Calculated properties

* Zr₃AuS (Cmcm, orthorhombic): r2SCAN+rVV10 unit cell volume (20 atoms) 400.2 Å³